DFT results

[GGA-PBEsol] RhIr7 (space group Fm-3m, cubic): cell volume (32 atoms) = 447.2 Å³
[r²SCAN] Y3PdAl2 (space group P4/mmm): cell volume = 136.8 Å³, number of formula units Z = 1
[GGA-PBEsol] Cu2Au2O3 (space group I41/amd, tetragonal) (remark: doubtful): cell volume = 367.5 Å³, number of formula units Z = 4, volume per atom = 13.13 Å³
[GGA-PBEsol] NiMo2Ti3 (space group P4/mmm, tetragonal): cell volume = 87.63 Å³, number of formula units Z = 1
[r²SCAN] ZrHfO4 (space group P21, monoclinic): cell volume = 135.1 Å³, number of atoms in the cell = 12
[PBE+D3] AlGaInSb3 (space group Cm, monoclinic): cell volume = 380.4 Å³, number of formula units Z = 2
[GGA-PBEsol] Au4Zr3 (space group R-3, rhombohedral): cell volume (hexagonal axes) = 801.6 Å³, number of atoms in the cell = 42
[SevenNet-l3i5 (machine-learned potential)] h-WO3 (space group P6/mmm, hexagonal): cell volume = 188.4 Å³, number of formula units Z = 3
[r2SCAN+rVV10] MoNbAlO7 (space group Pnma, orthorhombic): cell volume = 573.6 Å³, number of formula units Z = 4
[SevenNet-0+D3(BJ) (machine-learned potential)] CdLi2Na4Cl8 (space group I4/mmm, tetragonal): cell volume = 643.7 Å³, number of formula units Z = 2
[r²SCAN] Pb2CaO3 (space group Pmmm, orthorhombic): cell volume (6 atoms) = 125.2 Å³
[PET-OMat-S (machine-learned potential)] CaTiPt2Sn (space group I-4m2): cell volume (10 atoms) = 211.4 Å³
[HSE06+D3] NH4GaHBr3 (space group P213, cubic): cell volume = 806.0 Å³, number of atoms in the cell = 40
[GGA-PBE] Si4H (space group P2/m, monoclinic): cell volume = 429.4 Å³, number of atoms in the cell = 20
[r²SCAN] Pb2Sn2SSe3 (space group P3m1, trigonal): cell volume = 276.7 Å³, number of formula units Z = 1
[HSE] Al2PAs (space group R-3m, rhombohedral): cell volume (hexagonal axes) = 408.5 Å³, number of formula units Z = 6